First-principles data

Compound; Symmetry; Theory; Result
SrAgScTe2Se; Cmcm; HSE; "calculated least direct gap 1.55 eV; calculated band gap with spin-orbit coupling 1.07 eV; calculated least direct gap with spin-orbit coupling 1.36 eV"
Bi2HgO2S2; P-4m2; HSE; calculated least direct gap 2.24 eV
Zn4P6N12S; I-43m; HSE; "calculated least direct gap 5.98 eV; calculated band gap with spin-orbit coupling 5.83 eV"
CaC2; R-3m; HSE; "calculated least direct gap 5.16 eV; calculated band gap with spin-orbit coupling 4.07 eV"